Simulation summary

compound & symmetry & method & remark & net magnetisation [μB per formula unit] \\
\hline
Cu3Mg2AlO8 & P4332 & r2SCAN+U & - & 0.00 \\
CaLaN4 & C2 & r2SCAN+rVV10 & - & 0.00 \\
antiperovskite Ca$_3$GeN & - & r2SCAN & the magnetic order is undecided & 0.56 \\
Sc2MgZrAs4 & I4/mmm & BEEF-vdW & - & 0.00 \\
Co$_{21}$In$_2$B$_6$ & Fm-3m & r2SCAN & - & 28.68 \\
cubic perovskite KCoF$_3$ & - & optB86b-vdW & in its own antiferromagnetic order & 0.00 \\
CeOs$_4$P$_{12}$ & Im-3 & optB88-vdW & - & 0.00 \\
Zn$_2$MnSnO$_6$ & P-1 & r2SCAN+U+rVV10 & - & 0.00 \\
Mn$_2$AlGa & P4/mmm & LDA & other calculations of this phase find no net moment & 4.36 \\
PdBr$_2$ & C2/m & r2SCAN & - & 0.00 \\
MoCu$_3$Co$_2$ & P-6m2 & r2SCAN & another spin order may be lower & 3.92 \\
Ag$_2$MgO$_4$ & P2/m & r2SCAN+rVV10 & - & 0.00 \\
Co$_2$MnS$_4$ & Imma & PBE & - & 1.51 \\
Cs4La3USe8 & R-3m & r2SCAN+rVV10 & - & 0.00 \\
YMn2Si2 & I4/mmm & r2SCAN & other calculations of this phase find no net moment & 4.06 \\
Ni3AgN & Pm-3m & LDA & - & 0.00 \\
Co5Ru3P4 & Pm & r2SCAN+rVV10 & - & 5.85 \\
InGaAlSb3 & Imm2 & r2SCAN+rVV10 & - & 0.00 \\
IrO$_2$H & R-3m & HSE06 & - & 0.00 \\
TaO$_2$(NO$_3$) & Pnma & r2SCAN+rVV10 & - & 0.00 \\
MgLu$_4$Ni & F-43m & PBE & - & 0.00 \\
MgSe$_2$I & P2 & r2SCAN+rVV10 & - & 0.00 \\
MoReTe$_4$ & P-6m2 & vdW-DF-cx & - & 0.10 \\
CoNi & P-6m2 & vdW-DF2 & - & 2.29 \\